1. BiGdSr4O8 (P2/m): DFT-r2SCAN net magnetic moment μ 0.00 μB per atom
2. VSn3Ba4O12 (I4/mmm): r2SCAN+U electron density-of-states effective mass 10 mₑ, effective density of states for electrons at T = 300 K 8.4e+20 cm⁻³, separation between the lowest conduction band and the next one of the same spin 0.00 eV, energy separation to the opposite-spin conduction band minimum 0.56 eV, mh 4.4 mₑ, hole density-of-states effective mass 2.4 mₑ
3. CsAgNpS3 (Cmcm): r2SCAN+rVV10 E_f -1.47 eV atom⁻¹
4. Ga5Zr3 (Pmmm), on the lattice of Ti3Ga5: DFT-r2SCAN lowest ω_opt(Γ) (< 0 if imaginary) 108.4 1/cm
5. BiZr (Cmcm): derived from Eliashberg theory (on r2SCAN's linear response, with PBEsol's spin-orbit correction) defect-free depairing current density jdp 1.61 MA/cm²
6. ZnBa2Sb2 (Ibam): HSE06 + SOC intrinsic electrical conductivity divided by the relaxation time at 300 K 2.3e-05 ×10¹⁸ per Ω m s, intrinsic electrical conductivity divided by the relaxation time at 600 K 0.020 ×10¹⁸ per Ω m s, intrinsic electrical conductivity divided by the relaxation time at 900 K 0.24 ×10¹⁸ per Ω m s
7. NpRbO4 (P2_1/c): DFT-HSE06 calculated minimum vertical gap between the valence and conduction bands 3.27 eV, calculated band gap in the presence of spin-orbit coupling 2.65 eV, calculated lowest direct bandgap including spin-orbit interaction 2.68 eV
8. AgScCr2O8·2H2O (P-1), p-type carriers: r2SCAN + SOC (remark: The undoped crystal's own electrons and holes change the coefficient by 10 μV/K or more up to 10¹⁸ per cm³ at 900 K, and the second set's often at heavier doping and lower temperature too. Those values hang on the gap, and on giving electrons and holes the same relaxation time. r2SCAN usually makes a gap too narrow. HSE06 gives these bands a gap of 2.81 eV; The holes are so heavy that they may hop rather than move in bands, which the calculation assumes) max. power factor/τ (T = 300 K) 2.8 ×10¹⁰ W/(m K² s), max. power factor/τ (T = 600 K) 2.0 ×10¹⁰ W/(m K² s), max. power factor/τ (T = 900 K) 1.4 ×10¹⁰ W/(m K² s)
9. Sn7Mg3 (C2/m): DFT-r2SCAN bulk modulus B0 50 GPa
10. Ba4La3YTe8 (R-3m): r2SCAN+rVV10 small-sphere absorption in water over the 400–700 nm range 5.5 μm²/μm³, small-sphere absorption in water over the 700–1350 nm range 25 μm²/μm³
11. Al2InN3 (I-4m2), +3% uniaxial strain along [110]: DFT-r2SCAN average volume per atom 12.1 A^3/atom
12. Cu2GaAlSe2S2 (C2): DFT-r2SCAN E_above_hull 30 meV atom⁻¹, cohesive energy per atom 3.89 eV atom⁻¹, ρ_calc 4.62 g cm⁻³
13. AlGaPt2Ta2 (Pm): DFT-r2SCAN per-atom electron population of the occupied Ta(5d) states 3.8, band center ε_5d − E_VBM of occupied Ta states -2.33 eV, per-atom electron population of the occupied Pt(5d) states 8.7, band center ε_5d − E_VBM of occupied Pt states -4.44 eV, per-atom electron population of the occupied Ga(4s) states 1.2, band center ε_4s − E_VBM of occupied Ga states -6.52 eV
14. W2InScO8 (P-3m1): r2SCAN+U bulk-to-shear modulus ratio 2.00, longitudinal sound velocity 3.56 km s⁻¹, shear sound velocity 1.95 km s⁻¹, average sound velocity 2.17 km s⁻¹, Debye temperature TD 247 K, minimum phonon thermal conductivity 0.60 W m⁻¹ K⁻¹
15. ZnNb12Sb3 (Fm-3): revTPSS average volume per atom 17.9 A^3/atom
16. ferroelectric orthorhombic HfO2, Mg substituting for Hf next to a missing O atom: DFT-r2SCAN charge-state transition level (-/0) referenced to the VBM 3.67 eV, charge-state transition level (2-/-) referenced to the VBM 3.82 eV, charge-state transition level (4-/2-) referenced to the VBM 4.88 eV
17. TiMoS4 (R3m), on the lattice of ZrMoS4: r2SCAN+rVV10 D(E) averaged from about 0.2 eV below to about 0.2 eV above EF 0.413 states/eV per atom
18. SnAg2BaSe3S (P1), electrons as charge carriers: r2SCAN + SOC (remark: The undoped crystal's own electrons and holes change the coefficient by 10 μV/K or more up to 10¹⁸ per cm³ at 600 K and up to 10¹⁹ at 900 K, and the second set's often at heavier doping and lower temperature too. Those values hang on the gap, and on giving electrons and holes the same relaxation time. r2SCAN usually makes a gap too narrow. HSE06 gives these bands a gap of 0.98 eV) maximum S²σ/τ at 300 K for abs(S) ≥ 100 μV/K 2.3 ×10¹⁰ W/(m K² s), maximum S²σ/τ at 600 K for abs(S) ≥ 100 μV/K 7.3 ×10¹⁰ W/(m K² s)
19. Rb3IrF6 (C2/m): DFT-r2SCAN electron density-of-states effective mass 7.9 mₑ, effective density of states for electrons at T = 300 K 5.5e+20 cm⁻³, energy of the next conduction band above the lowest one 0.01 eV, hole density-of-states effective mass 37 mₑ, effective density of states in the valence band at 300 K 5.7e+21 cm⁻³, valence-band separation Ev1 − Ev2 0.00 eV
20. amorphous In40O60, Ru substituting for In, mean over sites: DFT-r2SCAN (remark: the same calculation in HSE06 failed its lab check; a learned potential made the glass) charge-state transition level (2+/3+) referenced to the VBM -0.03 eV, charge-state transition level (+/2+) referenced to the VBM 1.11 eV, charge-state transition level (0/+) referenced to the VBM 1.88 eV, charge-state transition level (-/+) referenced to the VBM 2.21 eV
21. ZrY2S5 (Pnma), at 300 K: DFT-r2SCAN lattice thermal conductivity 3.3 W m⁻¹ K⁻¹, κL (isotopically pure) 3.3 W m⁻¹ K⁻¹, κL at 100 nm grain size 2.3 W m⁻¹ K⁻¹, phononic thermal diffusivity 1.8 mm²/s, CV/V 1.85 MJ/(m³ K), heat-capacity-weighted anharmonic phonon linewidth as a percentage of frequency 1.7
22. C2H18MnN2O12S2 (P-1): r2SCAN+U+rVV10 per-atom electron population of the occupied C(2p) states 2.9, band center ε_2p − E_VBM of occupied C states -6.02 eV, per-atom electron population of the occupied S(3p) states 1.2, band center ε_3p − E_VBM of occupied S states -6.95 eV, per-atom electron population of the occupied O(2p) states 5.0, band center ε_2p − E_VBM of occupied O states -4.12 eV
23. sapphire (Al2O3), Zr substituting for Al next to Zr substituting for Al: DFT-HSE06 charge-state transition level (+/2+) referenced to the VBM 4.91 eV, charge-state transition level (+/2+) under the CBM 3.19 eV, charge-state transition level (0/+) referenced to the VBM 5.55 eV, charge-state transition level (0/+) under the CBM 2.56 eV, charge-state transition level (-/0) referenced to the VBM 6.58 eV, charge-state transition level (-/0) under the CBM 1.52 eV
24. Y2TeSe2 (Immm): HSE06+D3 E_f -1.99 eV atom⁻¹
25. PtIrGe (F-43m): DFT (LDA) D(E) averaged from about 0.2 eV below to about 0.2 eV above EF 0.316 states/eV per atom, mean Fermi speed 9.664 10⁵ m/s
26. InRhLa (C2/m): DFT-r2SCAN worst-axis ρ0λ 37.3 ×10⁻¹⁶ Ω m²
27. W2BiAgO8 (C2/m): DFT-r2SCAN (remark: has imaginary modes) static k value 40.1
28. Al3Rh2RuSc3 (P-62m): DFT-r2SCAN interband part of Im ε(ω) at a photon energy of 3 eV 16, interband part of Im ε(ω) at a photon energy of 5 eV 8.8
29. dellaite (Ca6Si3O13H2): DFT-r2SCAN effective mass of holes at an angle of 20° to [1−10] 16 mₑ, effective mass of holes at an angle of 21° to [110] 26 mₑ
30. tetragonal ZnSnP2(110)/tetragonal CdSnP2(110) heterojunction: r2SCAN+rVV10 (remark: not checked against measurements) valence band discontinuity ΔEv (positive if higher in ZnSnP2) 0.05 eV, conduction band discontinuity ΔEc (positive if higher in ZnSnP2) 0.51 eV
31. Sn2PtO6 (P4_2/mnm): DFT-r2SCAN electronic part of the relative permittivity at the r²SCAN level 5.47
32. MgSb2O4 (P42/mbc): DFT-r2SCAN bulk modulus B0 57 GPa